1. CeSi2 (I41/amd): r2SCAN ε″ (interband, 3 eV) 15, ε″ (interband, 5 eV) 10
2. Ti$_3$AgS$_6$ (R$\bar{3}$): r2SCAN ε″ (interband, 0.5 eV) 2.2, ε″ (interband, 0.75 eV) 1.5, ε″ (interband, 1 eV) 5.7, ε″ (interband, 1.25 eV) 9.6, ε″ (interband, 1.5 eV) 11, ε″ (interband, 2 eV) 7.2
3. GaRh$_4$Y$_4$ (C2/m): r2SCAN ε″ (interband, 3 eV) 14, ε″ (interband, 5 eV) 6.6
4. Al$_2$Ru$_3$La$_5$ (I2$_1$3): r2SCAN ε″ (interband, 0.5 eV) 53, ε″ (interband, 0.75 eV) 41, ε″ (interband, 1 eV) 27, ε″ (interband, 1.25 eV) 31, ε″ (interband, 1.5 eV) 29, ε″ (interband, 2 eV) 27
5. InRuNiMg (F$\bar{4}$3m): r2SCAN ε″ (interband, 3 eV) 8.5, ε″ (interband, 5 eV) 6.7
6. Hf2CN (P4/mmm): r2SCAN ε″ (interband, 0.5 eV) 18, ε″ (interband, 0.75 eV) 16, ε″ (interband, 1 eV) 14, ε″ (interband, 1.25 eV) 6.9, ε″ (interband, 1.5 eV) 4.5, ε″ (interband, 2 eV) 3.3
7. NiMnSrP$_2$ (I$\bar{4}$m2): r2SCAN ε″ (interband, 0.5 eV) 20, ε″ (interband, 0.75 eV) 19, ε″ (interband, 1 eV) 16, ε″ (interband, 1.25 eV) 11, ε″ (interband, 1.5 eV) 10, ε″ (interband, 2 eV) 10
8. RhZrMg (P4/nmm): r2SCAN ε″ (interband, 0.5 eV) 77, ε″ (interband, 0.75 eV) 51, ε″ (interband, 1 eV) 33, ε″ (interband, 1.25 eV) 24, ε″ (interband, 1.5 eV) 20, ε″ (interband, 2 eV) 21
9. MgCu2-type lanthanum dialuminide: r2SCAN ε″ (interband, 3 eV) 17, ε″ (interband, 5 eV) 7.7
10. Ga$_4$Mg$_7$ (P$\bar{6}$m2): r2SCAN ε″ (interband, 0.5 eV) 58, ε″ (interband, 0.75 eV) 41, ε″ (interband, 1 eV) 26, ε″ (interband, 1.25 eV) 24, ε″ (interband, 1.5 eV) 26, ε″ (interband, 2 eV) 49
11. GaRu$_3$Nb$_2$ (P4/mmm): r2SCAN ε″ (interband, 0.5 eV) 43, ε″ (interband, 0.75 eV) 33, ε″ (interband, 1 eV) 29, ε″ (interband, 1.25 eV) 25, ε″ (interband, 1.5 eV) 26, ε″ (interband, 2 eV) 30
12. RuSc$_2$Y (Immm): r2SCAN ε″ (interband, 3 eV) 13, ε″ (interband, 5 eV) 6.6
13. InAu$_2$Ag$_4$ (C2/m): r2SCAN ε″ (interband, 0.5 eV) 53, ε″ (interband, 0.75 eV) 21, ε″ (interband, 1 eV) 12, ε″ (interband, 1.25 eV) 9.3, ε″ (interband, 1.5 eV) 15, ε″ (interband, 2 eV) 11
14. Sr3Rh3Cu8 (Immm): r2SCAN ε″ (interband, 0.5 eV) 60, ε″ (interband, 0.75 eV) 39, ε″ (interband, 1 eV) 29, ε″ (interband, 1.25 eV) 26, ε″ (interband, 1.5 eV) 24, ε″ (interband, 2 eV) 17
15. MoZrN (P4/nmm): r2SCAN ε″ (interband, 0.5 eV) 29, ε″ (interband, 0.75 eV) 17, ε″ (interband, 1 eV) 11, ε″ (interband, 1.25 eV) 15, ε″ (interband, 1.5 eV) 21, ε″ (interband, 2 eV) 12
16. La$_3$CO$_2$ (Immm): r2SCAN ε″ (interband, 0.5 eV) 4.4, ε″ (interband, 0.75 eV) 5.7, ε″ (interband, 1 eV) 5.3, ε″ (interband, 1.25 eV) 4.9, ε″ (interband, 1.5 eV) 5.4, ε″ (interband, 2 eV) 4.2